compound  symmetry  system  functional  remark  result
chalcopyrite CuAlSe2  -  CB electrons  HSE06 + spin-orbit coupling  -  Seebeck coefficient at 300 K (doping 1e+18 per cm³) -263 μV/K; Seebeck coefficient at 300 K (doping 1e+19 per cm³) -99 μV/K; Seebeck coefficient at 300 K (doping 1e+20 per cm³) -26 μV/K
Ag2Mo3Te3O16  C2  electrons  r²SCAN + spin-orbit coupling  -  Seebeck coefficient at 300 K (doping 1e+18 per cm³) -597 μV/K; Seebeck coefficient at 300 K (doping 1e+19 per cm³) -399 μV/K; Seebeck coefficient at 300 K (doping 1e+20 per cm³) -207 μV/K; Seebeck coefficient at 300 K (doping 1e+21 per cm³) -46 μV/K
C4H8BNaO4  C2/c  free holes  r²SCAN + spin-orbit coupling  -  Seebeck coefficient at 300 K (doping 1e+18 per cm³) 677 μV/K; Seebeck coefficient at 300 K (doping 1e+19 per cm³) 479 μV/K; Seebeck coefficient at 300 K (doping 1e+20 per cm³) 283 μV/K; Seebeck coefficient at 300 K (doping 1e+21 per cm³) 99 μV/K
ordered PbZr0.75Ti0.25O3  I4mm  CB electrons  HSE06 + spin-orbit coupling  -  Seebeck coefficient at 300 K (doping 1e+18 per cm³) -360 μV/K; Seebeck coefficient at 300 K (doping 1e+19 per cm³) -173 μV/K; Seebeck coefficient at 300 K (doping 1e+20 per cm³) -49 μV/K
CdSiN2  Pna2_1  CB electrons  r²SCAN + spin-orbit coupling  -  Seebeck coefficient at 300 K (doping 1e+18 per cm³) -351 μV/K; Seebeck coefficient at 300 K (doping 1e+19 per cm³) -166 μV/K; Seebeck coefficient at 300 K (doping 1e+20 per cm³) -48 μV/K
fergusonite NdNbO4  -  CB electrons  HSE06  -  Seebeck coefficient at 300 K (doping 1e+18 per cm³) -559 μV/K; Seebeck coefficient at 300 K (doping 1e+19 per cm³) -364 μV/K; Seebeck coefficient at 300 K (doping 1e+20 per cm³) -197 μV/K; Seebeck coefficient at 300 K (doping 1e+21 per cm³) -92 μV/K
forsterite (Mg2SiO4)  -  CB electrons  HSE06 + spin-orbit coupling  -  Seebeck coefficient at 300 K (doping 1e+18 per cm³) -382 μV/K; Seebeck coefficient at 300 K (doping 1e+19 per cm³) -193 μV/K; Seebeck coefficient at 300 K (doping 1e+20 per cm³) -58 μV/K
YNiBC  P4/nmm  CB electrons  r²SCAN + spin-orbit coupling  The undoped crystal's own electrons and holes change the coefficient by 10 μV/K or more up to 10²¹ per cm³ at 300 K, up to 10²¹ at 600 K and up to 10²¹ at 900 K, and the second set's often at heavier doping and lower temperature too. Those values hang on the overlap, and on giving electrons and holes the same relaxation time. r2SCAN can close a real gap. HSE06 gives these bands no gap  Seebeck coefficient at 300 K (doping 1e+18 per cm³) -5 μV/K; Seebeck coefficient at 300 K (doping 1e+19 per cm³) -5 μV/K; Seebeck coefficient at 300 K (doping 1e+20 per cm³) -5 μV/K; Seebeck coefficient at 300 K (doping 1e+21 per cm³) -3 μV/K
CeHf7O16  P-1  CB electrons  r²SCAN + spin-orbit coupling  The electrons are so heavy that they may hop rather than move in bands, which the calculation assumes  Seebeck coefficient at 300 K (doping 1e+18 per cm³) -746 μV/K; Seebeck coefficient at 300 K (doping 1e+19 per cm³) -548 μV/K; Seebeck coefficient at 300 K (doping 1e+20 per cm³) -348 μV/K; Seebeck coefficient at 300 K (doping 1e+21 per cm³) -140 μV/K
MoTe4Br  P-1  free holes  r²SCAN + spin-orbit coupling  The undoped crystal's own electrons and holes change the coefficient by 10 μV/K or more up to 10¹⁹ per cm³ at 900 K, and the second set's often at heavier doping and lower temperature too. Those values, of which some even have their sign reversed, hang on the gap, and on giving electrons and holes the same relaxation time. r2SCAN usually makes a gap too narrow. HSE06 gives these bands a gap of 1.29 eV  Seebeck coefficient at 300 K (doping 1e+18 per cm³) 592 μV/K; Seebeck coefficient at 300 K (doping 1e+19 per cm³) 394 μV/K; Seebeck coefficient at 300 K (doping 1e+20 per cm³) 205 μV/K; Seebeck coefficient at 300 K (doping 1e+21 per cm³) 52 μV/K
AgMg2InS4  I-42m  free holes  r²SCAN + spin-orbit coupling  -  Seebeck coefficient at 300 K (doping 1e+18 per cm³) 685 μV/K; Seebeck coefficient at 300 K (doping 1e+19 per cm³) 488 μV/K; Seebeck coefficient at 300 K (doping 1e+20 per cm³) 297 μV/K; Seebeck coefficient at 300 K (doping 1e+21 per cm³) 140 μV/K
Ba2MgAsP  Cmc2_1  CB electrons  HSE06 + spin-orbit coupling  -  Seebeck coefficient at 300 K (doping 1e+18 per cm³) -410 μV/K; Seebeck coefficient at 300 K (doping 1e+19 per cm³) -219 μV/K; Seebeck coefficient at 300 K (doping 1e+20 per cm³) -74 μV/K; Seebeck coefficient at 300 K (doping 1e+21 per cm³) -33 μV/K
α-CsHF2  I4/mcm  electrons  r²SCAN + spin-orbit coupling  -  Seebeck coefficient at 300 K (doping 1e+18 per cm³) -411 μV/K; Seebeck coefficient at 300 K (doping 1e+19 per cm³) -220 μV/K; Seebeck coefficient at 300 K (doping 1e+20 per cm³) -72 μV/K
YAgSeS  P2_1  CB electrons  HSE06 + spin-orbit coupling  -  Seebeck coefficient at 300 K (doping 1e+18 per cm³) -390 μV/K; Seebeck coefficient at 300 K (doping 1e+19 per cm³) -202 μV/K; Seebeck coefficient at 300 K (doping 1e+20 per cm³) -71 μV/K; Seebeck coefficient at 300 K (doping 1e+21 per cm³) -50 μV/K
Sc3AsTe3  P21/m  electrons  r²SCAN + spin-orbit coupling  The undoped crystal's own electrons and holes change the coefficient by 10 μV/K or more up to 10²⁰ per cm³ at 300 K, up to 10²¹ at 600 K and up to 10²¹ at 900 K, and the second set's often at heavier doping and lower temperature too. Those values hang on the overlap, and on giving electrons and holes the same relaxation time. r2SCAN can close a real gap  Seebeck coefficient at 300 K (doping 1e+18 per cm³) -7 μV/K; Seebeck coefficient at 300 K (doping 1e+19 per cm³) -8 μV/K; Seebeck coefficient at 300 K (doping 1e+20 per cm³) -15 μV/K; Seebeck coefficient at 300 K (doping 1e+21 per cm³) -13 μV/K
Ba3Ca2Si2N6  C2/c  free holes  r²SCAN + spin-orbit coupling  -  Seebeck coefficient at 300 K (doping 1e+18 per cm³) 590 μV/K; Seebeck coefficient at 300 K (doping 1e+19 per cm³) 392 μV/K; Seebeck coefficient at 300 K (doping 1e+20 per cm³) 199 μV/K